Simulation summary

AuCdSn in F-43m
functional: the bands' velocities (r2SCAN, with PBEsol's spin-orbit correction)
ħω_p (r2SCAN, incl. any SOC correction): 6.57 eV